DFT results

Cu2BaSiS3Se [P1, triclinic] was studied in PBEsol, where its mean electron mass equals 0.46 m_e.

Tl2NaRbCl8 [I-4, tetragonal] was studied in r²SCAN+rVV10, where its mean electron mass equals 0.64 m_e.

Within r²SCAN+D3(BJ)-ATM, Ba3SiSeS3O [R3m, rhombohedral] is found to have a mean electron mass of 0.72 m_e.

Within r2SCAN, Y3ScIn4O12 [Pm] is found to have a mean electron mass of 0.40 m_e.

Ga2InCsCl8 [P-3, trigonal] was studied in r²SCAN+rVV10, where its mean electron mass equals 0.60 m_e.

Within r²SCAN+rVV10, CaLi2GeCl6 [C2/c, monoclinic] is found to have a mean electron mass of 2.40 m_e.

Within r2SCAN, half-Heusler SnRhTa is found to have a mean electron mass of 0.30 m_e.

PtCuSbS3 [P212121, orthorhombic] was studied in r2SCAN, where its mean electron mass equals 0.63 m_e.

Within rev-vdW-DF2, AgYCaSrSe4 [P2/m, monoclinic] is found to have a mean electron mass of 0.41 m_e.

Within r²SCAN+rVV10, Al2CuSe3I [Cm, monoclinic] is found to have a mean electron mass of 0.25 m_e.

La2YLuO6 [P-6m2] was studied in r2SCAN, where its mean electron mass equals 0.54 m_e.

Within r²SCAN+rVV10, RbCs5H6 [C2/m, monoclinic] is found to have a mean electron mass of 0.49 m_e.